Calculated properties

Compound, Space group, Case, Method, Remark, Result, measured
Hf3Ge4, Cmcm, -, PBEsol, -, density of states N(E) averaged over approximately E_F ± 0.4 eV 0.371 states/eV per atom, -
BaAg2SiTe2S2, C2, -, r2SCAN+rVV10 shifted to the HSE06 gap, -, "n(589 nm) for E ⊥ bc 2.77; n (E ∥ b, λ = 589 nm) 2.95; refractive index n_c at 589 nm 2.99", -
Sc₃Pt₂Ag₃, "P6̄2m, No. 189", -, r2SCAN, -, formation enthalpy -0.76 eV per atom, -
Sc₂ZrAg, "Fm3̄m, No. 225", -, LDA, -, maximum magnetic moment on an individual atom 0.72 Bohr magnetons; saturation magnetisation μ_0M_s 0.27 T; abs(P(E_F)) 11 %; energetic preference for ferromagnetism over the lowest-lying alternative ordering 16 meV per magnetic atom, -
Al4Sb3As, R-3m, at 6 GPa, HSE06, -, cell volume per atom 20.4 Å³ per atom, -
Mg₅Te₄S, "P3m1, No. 156", -, r2SCAN, -, powder SHG coefficient 3.77 pm/V; d_max for E(2ω) ∥ E(ω) 5.79 pm/V; Miller δ 0.069 pm/V, -
BaLuF5, P4/mmm, -, HSE06, -, computed E_g^dir 8.778 eV, -
K₂CaH₃F, "Immm, No. 71", "under biaxial strain of +1% in the (001) plane, other dimensions fixed", PET-MAD-S 1.6 (machine-learned potential), without LO-TO splitting, top zone-centre optical mode 1256 cm^-1, -
Mg₁₄GaSb, "Amm2, No. 38", 121Sb Mössbauer spectrum, r2SCAN, -, chemical isomer shift of antimony with respect to InSb -1.22 mm/s; quadrupolar coupling constant at the Sb nucleus 1.83 mm/s; electric field gradient (EFG) V_zz at antimony nuclei -4.17 ×10²¹ V/m²; η_Q(Sb) 0.49, -
LuYS3, Cmcm, -, r2SCAN shifted to the HSE06 gap, -, computed offset of the absorption onset above the band gap 1.10 eV; direct absorption onset at α = 10 μm⁻¹ 3.32 eV; direct absorption coefficient at 589 nm 0.037 per μm; η_max of an ideal 0.5 μm thick solar cell (direct transitions only) 6.2 %, -
MnScAlS4, Imma, -, r2SCAN, -, computed band-gap energy 0.39 eV, -
C₈H₈Cl₂CoN₂S₂, "C2/c, No. 15", -, r2SCAN+rVV10, -, elastic constant C11 56.7 GPa; elastic constant C12 11.0 GPa; elastic constant C13 32.1 GPa; elastic constant C22 24.0 GPa; elastic constant C23 13.2 GPa; elastic constant C33 32.3 GPa, -
Cu₂MnGeS₄, "Fmm2, No. 42", -, WC, -, total magnetic moment per atom 0.62 Bohr magnetons per atom, -
GdVO₄, "P4/nbm, No. 125", -, r2SCAN, -, Weiss constant θ -3.9 K, -
YRu₂BC, "Cmcm, No. 63", -, r2SCAN, -, imaginary dielectric function ε_2 (interband only) at 3 eV 16; imaginary dielectric function ε_2 (interband only) at 5 eV 8.1, -
Lu(OH)₂Cl, "Pnma, No. 62", temperature: 300 K, r2SCAN+rVV10, -, 50% quantile of the κ_L-weighted phonon frequency distribution for a 100 nm grain size 77 cm^-1, -
Mg7Pt23Au4, Cmmm, (010) surface, r2SCAN, -, surface energy σ 1.06 J m⁻², -
Rh₂IrPt, "R3̄m, No. 166", -, r2SCAN, -, "plasma frequency 8.04 eV; rms band velocity at the Fermi level 5.34 ×10⁵ m/s; ρλ 4.47 ×10⁻¹⁶ Ω m²; ħω_p,min 7.06 eV; Drude plasma energy (maximum over directions) 8.49 eV; figure of merit ρλ along the optimal transport axis 3.99 ×10⁻¹⁶ Ω m²", -
La₂RhRuO₈, "P1̄, No. 2", -, r2SCAN, -, elastic constant C44 62.0 GPa; elastic constant C55 50.7 GPa; elastic constant C66 62.5 GPa; elastic constant C14 1.9 GPa; elastic constant C15 21.9 GPa; elastic constant C16 5.9 GPa, -
Zn₄Si₂O₇(OH)₂, "Cm, No. 8", -, r2SCAN, -, electron DOS effective mass 0.45 m_e; effective density of states for electrons at room temperature 7.5e+18 cm⁻³; energy separation between the two lowest conduction bands 3.44 eV; effective mass (holes) 5.2 m_e; DOS effective mass m*_DOS (holes) 12 m_e; VB effective density of states at room temperature 1e+21 cm⁻³, -
MgPd₄Pt₃, "C2/m, No. 12", -, r2SCAN, -, σ_abs/V for a small spherical nanoparticle in water at λ = 400–700 nm 15 μm²/μm³; σ_abs/V for a small spherical nanoparticle in water at λ = 700–1350 nm 3.1 μm²/μm³, -
PbSnTe₂, "R3̄m, No. 166", -, r2SCAN+rVV10, -, electron DOS effective mass 0.43 m_e; effective density of states for electrons at room temperature 7e+18 cm⁻³; energy separation between the two lowest conduction bands 0.25 eV; effective mass (holes) 0.082 m_e; DOS effective mass m*_DOS (holes) 0.23 m_e; VB effective density of states at room temperature 2.8e+18 cm⁻³, "Pb0.50Sn0.50Te (alloy, NaCl type, Fm-3m): hole mass = 0.385 m_e (4.5e+20 carriers per cm³, 77 K, susceptibility mass, p-type, Drude fit, infrared reflectivity)"
La2Cu3Ga4Ge, P-4m2, -, r2SCAN, -, CIE 1976 lightness 79; a* coordinate in CIELAB color space 2; CIELAB yellow-blue coordinate b* 2; metric chroma C*_ab 3, -
monolayer WSe₂ on a Sn(100) electrode, -, -, r2SCAN+rVV10, -, rigid work of separation 0.388 J m⁻²; interlayer distance 3.408 Å; contact work function 4.238 eV; vacuum level with the sheet relative to that without it 0.124 eV, -